Calculated properties

C12H14CoF2N2O8 [C2/m] was studied in r²SCAN+rVV10, where its bulk modulus equals 23 GPa.
FeSn4 [P4/mcc] (+1% isotropic strain within the (001) plane) was studied in HSE06, where its calculated E_gap equals 0.00 eV.
Within HSE06, an aluminum-on-zinc substitution (Al_Zn) in ordered Cd0.25Zn0.75Se [P-4m2] (Wyckoff position 2f (0.5, 0.5, 0.26)) is found to have a (+/0) CTL above the VBM of 2.09 eV and a (+/0) CTL below the CBM of 0.02 eV.
Within r²SCAN+SOC, Mg6Sn2Si [Immm] (remark: The undoped crystal's own electrons and holes change the coefficient by 10 μV/K or more up to 10¹⁸ per cm³ at 300 K, up to 10¹⁹ at 600 K and up to 10²⁰ at 900 K, and the second set's often at heavier doping and lower temperature too. Those values, of which some even have their sign reversed, hang on the gap, and on giving electrons and holes the same relaxation time. r2SCAN usually makes a gap too narrow. HSE06 gives these bands a gap of 0.26 eV) is found to have a Seebeck coefficient along c at zero doping and T = 300 K of -219 μV K⁻¹, a Seebeck coefficient along c at zero doping and T = 600 K of -187 μV K⁻¹ and a Seebeck coefficient along c at zero doping and T = 900 K of -148 μV K⁻¹.
Within r²SCAN, Sc3SnC [Pm-3m] is found to have a critical temperature Tc (Coulomb pseudopotential μ* = 0.10) of 0.00 K and a critical temperature Tc (Coulomb pseudopotential μ* = 0.16) of 0.00 K.
CaIr2Ga2 [P4/nmm] was studied in r²SCAN, where its bare conduction-electron plasma energy Ep equals 3.86 eV, its minimum unscreened ħω_p over polarizations equals 2.49 eV, its lowest bulk plasmon energy equals 13.76 eV, its plasmonic quality factor −ε1/ε2 at 633 nm equals 0.13, its solar absorptance αs (opaque) equals 39 % and its visible transmittance T_vis at a film thickness of 10 nm equals 21 %.
An oxygen-on-sulfur substitution (O_S) in BiS2 [C2/m] (4i site at (0.16, 0, 0.84), under the growth conditions most favorable for the defect) was studied in r²SCAN+rVV10 with HSE06 band edges, where its E_f(q = +4, EF = E_VBM) equals 0.20 eV, its E_f(q = +3, EF = E_VBM) equals 0.82 eV, its E_f(q = +2, EF = E_VBM) equals 0.79 eV and its E_f(q = 0, EF = E_VBM) equals 0.86 eV.
Within r²SCAN+rVV10 shifted to the HSE06 gap, C6H3Ag2ClO4S [P21/c] is found to have a static index of refraction (electronic only) of 1.90, an optical dielectric constant of 3.62, a 589 nm refractive index of 1.96, a long-wavelength Δn of 0.287, a birefringence at a wavelength of 589 nm of 0.327 and an Abbe value of 21.
stillwellite-type SrBPO5 was studied in HSE06, where its calculated lowest direct bandgap equals 7.42 eV, its ρ equals 3.73 g/cm^3 and its formation energy with respect to competing phases equals -22 meV atom⁻¹. Experimentally, SrBPO5 (P3121) has a density of 3.699 g/cm³ (trigonal, X-ray density).
Within r²SCAN and r²SCAN+rVV10, K2MgCl4 [I4/mmm] is found to have a static dielectric constant of 8.1.
Within MS1, a neutral In vacancy (site 2 of 3) in In3NAsSb [Cm] (36-atom cell, from the pure elements) (remark: doubtful: it includes the strain energy of another functional's geometry) is found to have a formation energy of 1.74 eV.
Within r²SCAN+U+rVV10, Na3MoCl6 [P-31c] is found to have a magnetization of 0.14 T.
Within r²SCAN+rVV10, AgCuI2Br6 [P-1] is found to have a formation energy of -0.21 eV per atom.
K4TlInCl6 [C2/m] was studied in HSE06, where its ρ equals 2.912 g/cm^3, its average nearest-neighbor distance equals 3.171 Å, its cell length a equals 7.821 Å, its unit cell dimension b equals 13.61 Å, its lattice parameter c equals 7.822 Å and its β (conventional cell) equals 109.4 °.
Within r²SCAN, LiAc2PdO6 [P21/c] is found to have a free-carrier plasma frequency of 1.07 eV, a root-mean-square Fermi velocity of 0.90 ×10⁵ m/s, an interconnect figure of merit ρλ of 42.2 ×10⁻¹⁶ Ω m², a plasma frequency along the direction where it is lowest of 0.94 eV, a largest principal value of ωp of 1.14 eV and a resistivity scaling figure of merit ρλ for the best axis of 37.3 ×10⁻¹⁶ Ω m².
Within r²SCAN, Ag3BiO3 [I41] is found to have an electron effective mass m* of 1.60 m₀.